bixbyite In2O3 (Ia-3), Mg on In's site next to Mg on In's site by DFT-HSE06 (remark: the host may rearrange around Mg_In–Mg_In(+1); shallow levels aren't counted) → highest stable charge state 1 e